Ba2Cu3O5 in Cmmm, orthorhombic by r²SCAN -> unit cell volume 298.8 Å³, number of formula units Z 2
Zr3Pd4As4 in I-42m by LDA -> unit cell volume (22 atoms) 432.1 Å³
GdCrRuO6 in Cc, monoclinic by r²SCAN+U -> unit cell volume 437.4 Å³, number of atoms in the cell 36
α-alane (aluminium hydride) by PBE -> unit cell volume (hexagonal axes) 205.2 Å³, number of atoms in the cell 24